Computed values

Calculations on RhRu$_3$ (space group #25) with PET-OMat-S (machine-learned potential) yield a cell volume (Z = 1) of 55.30 Å³ and a volume per atom of 13.83 Å³.

Calculations on Ni$_2$KO$_4$ (space group #166) with r²SCAN+U yield a cell volume (hexagonal axes) of 525.0 Å³ and a number of formula units Z of 6.

With MACE-MPA-0 (machine-learned potential), we obtain for TaGe (space group #216) a cell volume of 193.6 Å³, a number of atoms in the cell of 8 and a volume per atom of 24.20 Å³.

With GGA-PBEsol, we obtain for In$_3$Pd$_2$Cu (space group #123) a cell volume of 101.4 Å³, a number of formula units Z of 1 and a volume per atom of 16.91 Å³.

Calculations on Li$_2$S (space group #62) with r²SCAN yield a cell volume of 172.7 Å³ and a number of atoms in the cell of 12.

With r²SCAN, we obtain for Pd$_2$LaAs$_2$ (space group #139) a cell volume of 195.8 Å³ and a number of formula units Z of 2.

Calculations on VCu$_2$KSe$_4$ (space group #40) with r²SCAN yield a cell volume of 793.9 Å³ and a number of formula units Z of 4.

Calculations on LaRu2Si2 (space group I4/mmm) with r²SCAN+rVV10 yield a cell volume of 176.9 Å³ and a number of atoms in the cell of 10.

Calculations on PtCa$_2$O$_4$ (space group #65) with r²SCAN yield a cell volume of 201.7 Å³ and a number of atoms in the cell of 14.

With r²SCAN, we obtain for Na3Be3GeAs2 (space group P-62m) a cell volume (Z = 1) of 171.0 Å³.

With r²SCAN, we obtain for MoRh3Al2 (space group P4/mmm) a cell volume (Z = 1) of 81.73 Å³.

Calculations on Zn$_3$Hg$_2$MgS$_6$ (space group #156) with HSE yield a cell volume of 268.1 Å³ and a number of atoms in the cell of 12.

Calculations on InAu$_2$Pt (space group #119) with GGA-PBEsol yield a cell volume of 137.0 Å³ and a number of atoms in the cell of 8.

With MACE-MPA-0 (machine-learned potential), we obtain for GaSb a cell volume (8 atoms) of 238.7 Å³ and a volume per atom of 29.84 Å³.

Calculations on MgHg2Zn2Te5 (space group Imm2) with GGA-PBEsol yield a cell volume of 632.1 Å³ and a number of formula units Z of 2.

Calculations on NaI (space group Pm-3m) with PW91 yield a cell volume (2 atoms) of 65.24 Å³.

Calculations on monoclinic MoY$_2$O$_6$ with HSE yield a cell volume of 915.8 Å³, a number of formula units Z of 8 and a volume per atom of 12.72 Å³.

With r²SCAN+rVV10, we obtain for antifluorite Be$_2$C a cell volume of 80.52 Å³ and a number of atoms in the cell of 12.

Calculations on Cs$_2$TeSe$_4$ (space group #5) with r²SCAN+rVV10 yield a cell volume (14 atoms) of 551.7 Å³ and a volume per atom of 39.41 Å³.

With r²SCAN, we obtain for ScAl3N4 (space group Cm) a cell volume of 362.7 Å³, a number of formula units Z of 4 and a volume per atom of 11.34 Å³.

With r²SCAN+rVV10, we obtain for VTc2Ge (space group Fm-3m) a cell volume (Z = 4) of 217.4 Å³.

Calculations on LiScSTe (space group #166) with LDA yield a cell volume (hexagonal axes) of 506.9 Å³, a number of formula units Z of 6 and a volume per atom of 21.12 Å³.

With r²SCAN, we obtain for AlNi$_6$Te$_2$ (space group #107) a cell volume (18 atoms) of 257.9 Å³.

Calculations on Mo$_2$W$_2$SeTe$_7$ (space group #156) with rev-vdW-DF2 yield a cell volume of 297.2 Å³ and a number of formula units Z of 1.